Calculated properties

Formula; Symmetry; Method; Result
LaSi3; P63/mmc, no. 194; r2SCAN; "main component Vzz of the EFG tensor at La 3.83 ×10²¹ V/m²; lanthanum electric field gradient (EFG) asymmetry parameter 0.00; magnitude of e²qQ/h at the La site 19.1 MHz; La NQR frequency ν_NQR (highest line) 4.09 MHz; main component Vzz of the EFG tensor at Si 2.69 ×10²¹ V/m²; silicon electric field gradient (EFG) asymmetry parameter 0.30"
C18H12Br2S4; P21/c, no. 14; r²SCAN+rVV10; "main component Vzz of the EFG tensor at Br 78.6 ×10²¹ V/m²; bromine electric field gradient (EFG) asymmetry parameter 0.04; magnitude of e²qQ/h at the Br site 586 MHz; Br NQR frequency ν_NQR (highest line) 293 MHz"
LiPbP; R-3m, no. 166; r²SCAN+rVV10; "main component Vzz of the EFG tensor at P -2.23 ×10²¹ V/m²; phosphorus electric field gradient (EFG) asymmetry parameter 0.00"
MgZr5N6; C2/m, no. 12; r2SCAN; "main component Vzz of the EFG tensor at Mg -0.15 ×10²¹ V/m²; magnesium electric field gradient (EFG) asymmetry parameter 0.25; magnitude of e²qQ/h at the Mg site 0.719 MHz; Mg NQR frequency ν_NQR (highest line) 0.213 MHz"
Zr2Rh3Cu; P-3m1, no. 164; r2SCAN; "main component Vzz of the EFG tensor at Zr 3.21 ×10²¹ V/m²; zirconium electric field gradient (EFG) asymmetry parameter 0.00; magnitude of e²qQ/h at the Zr site 13.6 MHz; Zr NQR frequency ν_NQR (highest line) 4.09 MHz; main component Vzz of the EFG tensor at Cu -0.39 ×10²¹ V/m²; copper electric field gradient (EFG) asymmetry parameter 0.00"
Sc2RuPt3Si4; P-4m2, no. 115; r2SCAN; "main component Vzz of the EFG tensor at Sc 1.46 ×10²¹ V/m²; scandium electric field gradient (EFG) asymmetry parameter 0.47; magnitude of e²qQ/h at the Sc site 7.77 MHz; Sc NQR frequency ν_NQR (highest line) 1.63 MHz; ruthenium electric field gradient (EFG) asymmetry parameter 0.00"
YReB4; Pbam, no. 55; r2SCAN; "main component Vzz of the EFG tensor at Y -3.39 ×10²¹ V/m²; yttrium electric field gradient (EFG) asymmetry parameter 0.92; main component Vzz of the EFG tensor at Re 9.45 ×10²¹ V/m²; rhenium electric field gradient (EFG) asymmetry parameter 0.47; magnitude of e²qQ/h at the Re site 443 MHz; Re NQR frequency ν_NQR (highest line) 128 MHz"
W4Mn; I4/m, no. 87; r2SCAN; "main component Vzz of the EFG tensor at W 6.51 ×10²¹ V/m²; tungsten electric field gradient (EFG) asymmetry parameter 0.59; main component Vzz of the EFG tensor at Mn -0.41 ×10²¹ V/m²; manganese electric field gradient (EFG) asymmetry parameter 0.00; magnitude of e²qQ/h at the Mn site 3.26 MHz; Mn NQR frequency ν_NQR (highest line) 0.979 MHz"
ordered VTe1.5Se0.5; Pm, no. 6; r²SCAN+rVV10; "main component Vzz of the EFG tensor at Se -4.27 ×10²¹ V/m²; selenium electric field gradient (EFG) asymmetry parameter 0.17"
TiTeS; P3m1, no. 156; r²SCAN+rVV10; "main component Vzz of the EFG tensor at Ti -1.34 ×10²¹ V/m²; titanium electric field gradient (EFG) asymmetry parameter 0.00; magnitude of e²qQ/h at the Ti site 8.00 MHz; Ti NQR frequency ν_NQR (highest line) 1.71 MHz; main component Vzz of the EFG tensor at Te -21.3 ×10²¹ V/m²; tellurium electric field gradient (EFG) asymmetry parameter 0.00"
La3Ni2Ir7; R-3m, no. 166; r2SCAN; "main component Vzz of the EFG tensor at Ni -0.45 ×10²¹ V/m²; nickel electric field gradient (EFG) asymmetry parameter 0.00; magnitude of e²qQ/h at the Ni site 1.76 MHz; Ni NQR frequency ν_NQR (highest line) 0.878 MHz"
MgCo4P2; P42/mnm, no. 136; r2SCAN; "main component Vzz of the EFG tensor at Mg -1.32 ×10²¹ V/m²; magnesium electric field gradient (EFG) asymmetry parameter 0.85; magnitude of e²qQ/h at the Mg site 6.35 MHz; Mg NQR frequency ν_NQR (highest line) 1.72 MHz; main component Vzz of the EFG tensor at Co 3.03 ×10²¹ V/m²; cobalt electric field gradient (EFG) asymmetry parameter 0.66"
SrMnSbF; P4/nmm; r2SCAN; "main component Vzz of the EFG tensor at F -0.52 ×10²¹ V/m²; fluorine electric field gradient (EFG) asymmetry parameter 0.00"
Tl2CrPaS4; P2/m, no. 10; r2SCAN; "main component Vzz of the EFG tensor at Cr -2.98 ×10²¹ V/m²; chromium electric field gradient (EFG) asymmetry parameter 0.33; magnitude of e²qQ/h at the Cr site 10.8 MHz; Cr NQR frequency ν_NQR (highest line) 5.51 MHz"
YPd4Pt; C2/m; r2SCAN; "main component Vzz of the EFG tensor at Y -1.82 ×10²¹ V/m²; yttrium electric field gradient (EFG) asymmetry parameter 0.13"
Mo2SeS3; P-6m2; r²SCAN+rVV10; "main component Vzz of the EFG tensor at Se -9.65 ×10²¹ V/m²; selenium electric field gradient (EFG) asymmetry parameter 0.00"
KAu3In4; P4/mmm; r2SCAN; "main component Vzz of the EFG tensor at K 1.51 ×10²¹ V/m²; potassium electric field gradient (EFG) asymmetry parameter 0.00; magnitude of e²qQ/h at the K site 2.20 MHz; K NQR frequency ν_NQR (highest line) 1.10 MHz; main component Vzz of the EFG tensor at In -1.71 ×10²¹ V/m²; indium electric field gradient (EFG) asymmetry parameter 0.89"
YMnRuSi2; I-4m2, no. 119; r2SCAN; "main component Vzz of the EFG tensor at Ru 1.51 ×10²¹ V/m²; ruthenium electric field gradient (EFG) asymmetry parameter 0.00; magnitude of e²qQ/h at the Ru site 16.7 MHz; Ru NQR frequency ν_NQR (highest line) 5.02 MHz; main component Vzz of the EFG tensor at Si 1.62 ×10²¹ V/m²; silicon electric field gradient (EFG) asymmetry parameter 0.29"
Na6TeO6; R-3, no. 148; r2SCAN; "main component Vzz of the EFG tensor at Na -2.10 ×10²¹ V/m²; sodium electric field gradient (EFG) asymmetry parameter 0.65; magnitude of e²qQ/h at the Na site 5.28 MHz; Na NQR frequency ν_NQR (highest line) 2.82 MHz; main component Vzz of the EFG tensor at Te 0.31 ×10²¹ V/m²; tellurium electric field gradient (EFG) asymmetry parameter 0.00"
NaBaAsF6; P312, no. 149; r2SCAN; "main component Vzz of the EFG tensor at F 7.51 ×10²¹ V/m²; fluorine electric field gradient (EFG) asymmetry parameter 0.13"
BiSc4Te2Se; P2/m; r2SCAN; "main component Vzz of the EFG tensor at Bi -0.71 ×10²¹ V/m²; bismuth electric field gradient (EFG) asymmetry parameter 0.33; magnitude of e²qQ/h at the Bi site 7.29 MHz; Bi NQR frequency ν_NQR (highest line) 1.20 MHz; main component Vzz of the EFG tensor at Se -1.78 ×10²¹ V/m²; selenium electric field gradient (EFG) asymmetry parameter 0.87"
NaAg2AcF8; I422; r2SCAN; "main component Vzz of the EFG tensor at Na 0.005 ×10²¹ V/m²; sodium electric field gradient (EFG) asymmetry parameter 0.00; magnitude of e²qQ/h at the Na site 0.013 MHz; Na NQR frequency ν_NQR (highest line) 0.006 MHz; main component Vzz of the EFG tensor at Ag -10.2 ×10²¹ V/m²; silver electric field gradient (EFG) asymmetry parameter 0.17"
Cs3Ag2I7; I4/mmm; r²SCAN+rVV10; "main component Vzz of the EFG tensor at Ag -0.81 ×10²¹ V/m²; silver electric field gradient (EFG) asymmetry parameter 0.00"
BaCaCuAl; R3m, no. 160; r²SCAN+rVV10; "main component Vzz of the EFG tensor at Ba -8.51 ×10²¹ V/m²; barium electric field gradient (EFG) asymmetry parameter 0.00; magnitude of e²qQ/h at the Ba site 48.5 MHz; Ba NQR frequency ν_NQR (highest line) 24.3 MHz; main component Vzz of the EFG tensor at Cu 3.82 ×10²¹ V/m²"